MnO2(100)/Pb2O3(10-1) interface by r2SCAN+rVV10 => ideal work of separation (W_sep) 1.23 J/m², shortest distance across the interface 1.87 Å, interface dipole 1.61 eV
PdNiCu2 [R-3m, #166], (10-10)-oriented surface, t_film = 4.5 Å by HSE06 hybrid DFT (remark: doubtful: it includes the strain energy of another functional's geometry) => surface energy γ 1.50 J/m²
Ti4C2O [C2/m] by r2SCAN meta-GGA => optical dielectric constant (real part, 633 nm) 0.03, Im(ε) at 633 nm 19
Ga2S3 [Cm, #8], mobile holes (h⁺) by r2SCAN with spin–orbit coupling => S (300 K, doping 1e+18 cm⁻³) 632 μV K⁻¹, S (300 K, doping 1e+19 cm⁻³) 433 μV K⁻¹, S (300 K, doping 1e+20 cm⁻³) 236 μV K⁻¹, S (300 K, doping 1e+21 cm⁻³) 62 μV K⁻¹